Pd4AuTe8 [R-3m] by r2SCAN+rVV10 → DOS(E_F) (with SOC) 0.49 per eV per atom
triclinic Ga4Ba3O9 [P-1, #2] by r²SCAN → bulk modulus B_0 77 GPa
tetragonal IrNaAs [P4/nmm, #129] by r²SCAN → principal component of the electric field gradient at the sodium site -0.72 ×10²¹ V/m², η_Q(Na) 0.00, abs(C_Q) for Na 1.82 MHz, highest ν_NQR(Na) 0.910 MHz, principal component of the electric field gradient at the arsenic site -7.82 ×10²¹ V/m², η_Q(As) 0.00
trigonal HfAs2O6F2 [P-3m1, #164] by rVV10 (remark: without LO-TO splitting) → maximum zone-center phonon frequency (no LO-TO splitting) 961 cm^-1
BaVS3 [Cc] by r²SCAN → CBM effective mass 3.50 mₑ
Pt4CuSn [C2/m] by r²SCAN → average volume of platinum atoms by Bader partitioning 17.4 Å^3, average volume of copper atoms by Bader partitioning 10.6 Å^3, average volume of tin atoms by Bader partitioning 13.2 Å^3
monoclinic RuNbTe2 [P2_1/c, #14] by r2SCAN+rVV10 → DOS at the Fermi level 0.84 per eV per atom
L11 PtCu [R-3m], at 3 GPa by PBEsol → lowest zone-center optical phonon frequency (negative if imaginary) 117.7 cm^-1
tetragonal Mn4CrV3 [P4/mmm, #123] by r²SCAN → DOS at the Fermi level 0.47 per eV per atom
monoclinic indium gallium zinc oxide [P2/m, #10], vacant indium site complexed with a silicon dopant on a gallium site, ordered mixed crystal by HSE06 (remark: Si_Ga–v_In(+1) can rearrange into a lower defect; the host may rearrange around Si_Ga–v_In(+1); Si_Ga–v_In(0) can rearrange into a lower defect; Si_Ga–v_In can rearrange into a lower defect) → metastable (+/0) thermodynamic transition level above the valence band edge 1.34 eV, metastable donor ionization energy (+/0) 1.64 eV
YSc2N3 [Immm] by r²SCAN → electron effective mass along the b axis 0.22 mₑ, electron effective mass along the a axis 0.26 mₑ, electron effective mass along c 0.27 mₑ
trinickel diborate kotoite by RPBE → m_spin(Ni) 1.57 μB
cubic LiGa(110)/trigonal CuScS2(11-20) by r2SCAN+rVV10 → shortest nearest-neighbor distance across the interface 2.29 Å, interface dipole Δ -0.17 eV
CaO2 [I4/mcm] by HSE06 → calculated bandgap 4.82 eV
monoclinic Rb2P2MnS6 (010) surface [P2_1/c, #14], thickness t = 12.2 Å by PBEsol → surface EA 3.00 eV
cubic ZnAg2Sc [Fm-3m, #225] by HSE06 → E_form -0.23 eV per atom
monoclinic Ag3CuSr3 [C2/m, #12] by r²SCAN → calculated bandgap 0.00 eV
orthorhombic ordered Sr0.5Ca1.5Sn [Pmc2_1, #26] by HSE06 + SOC → intrinsic a-axis thermopower at 300 K -955 μV/K, intrinsic a-axis thermopower at 600 K -533 μV/K, intrinsic a-axis thermopower at 900 K -386 μV/K, undoped b-axis Seebeck coefficient at 300 K -420 μV/K, undoped b-axis Seebeck coefficient at 600 K -333 μV/K, undoped b-axis Seebeck coefficient at 900 K -288 μV/K
orthorhombic UTeS (100) surface [Pnma, #62], outermost layer Te, subsurface S by r²SCAN → μ_loc (topmost U atoms) 2.06 μB
BaGeP2 [C2/c] by r2SCAN+rVV10 → bulk modulus B_0 55 GPa
trigonal BiKTeO6 [P312, #149] by r²SCAN → energy above hull (E_hull) 40 meV atom⁻¹, crystal binding energy relative to isolated atoms 3.71 eV per atom, D_calc 5.20 g/cm³, E_form (SOC) -1.153 eV per atom
monoclinic TiSi2O6 [C2/c, #15], electrons by HSE06 + SOC (remark: The electrons are so heavy that they may hop rather than move in bands, which the calculation assumes) → Seebeck coefficient (1e+18 cm⁻³ doping, 900 K) -863 μV/K, Seebeck coefficient (1e+19 cm⁻³ doping, 900 K) -665 μV/K, Seebeck coefficient (1e+20 cm⁻³ doping, 900 K) -466 μV/K, Seebeck coefficient (1e+21 cm⁻³ doping, 900 K) -268 μV/K
1T-germanium disulphide [P-3m1, #164], carriers: electrons by a model fitted to full electron-phonon transport (PBEsol, on bands fitted to HSE06's) (remark: not converged) → optimized power factor S²σ for electron doping (directional mean, model calibrated on full matrix elements) 19 μW/(cm K²)
Ba4NiSbO8 [Cmmm], at 600 K by r2SCAN+U → lattice thermal conductivity κ_L 2.4 W/mK, lattice thermal conductivity without isotope scattering 2.4 W/mK, lattice thermal conductivity including grain-boundary scattering (100 nm grains) 2.0 W/mK, lattice contribution to the thermal diffusivity 0.96 mm²/s, isochoric heat capacity Cv 2.54 MJ/(m³ K), anharmonic phonon line width in % of frequency (heat-capacity-weighted average) 5.3
junction between LaxBi1−xScO3 (x = 0.5) and LaScO3 (substrate: LaScO3(001)) by a dielectric-dependent hybrid + SOC → VBO (first layer relative to the second layer) 0.750 eV, calculated energy gap of the first layer 3.846 eV, calculated energy gap of the second layer 6.168 eV
hexagonal ZrTi2C [P6_3/mmc, #194] by OFR2 → volume per atom 15.4 Å³/atom
tetragonal AuCuCs2I6 [I4/mmm, #139] by r2SCAN+rVV10 → C11 28.4 GPa, C12 12.9 GPa, C13 6.1 GPa, C33 33.0 GPa, C44 5.2 GPa, C66 10.7 GPa
tetragonal V2NbZrN4 [P4/mmm, #123] by PBEsol → volume per atom 10.0 Å³/atom
orthorhombic KTaP4O13 [P2_12_12_1, #19], barium dopant on a potassium site by r2SCAN with HSE06 band edges (remark: further charges may be stable) → unpaired-spin count for q = +1 0.00, unpaired-spin count for q = 0 1
tetragonal Ga4PtSr2Ge3 [P-4m2, #115] by r²SCAN → optical reflectivity R at 450 nm 56 %, optical reflectivity R at 550 nm 59 %, optical reflectivity R at 633 nm 59 %, optical reflectivity R at 650 nm 58 %
orthorhombic PtPd3As2 [Cmc2_1, #36] by HSE06 → calculated SOC-corrected band gap 0.00 eV
Ga3O3(PO4) [R3m], interstitial H, in the growth that favours it most by r2SCAN with HSE06 band edges → formation energy (E_F = E_g/2) 0.50 eV